Simulation summary

Crystal; Space group; Method; rms atomic displacement of lithium per Cartesian direction at 0 K [Å]; rms atomic displacement of ruthenium per Cartesian direction at 0 K [Å]; rms atomic displacement of fluorine per Cartesian direction at 0 K [Å]
LiRuF6; R-3; r²SCAN; 0.092; 0.038; 0.067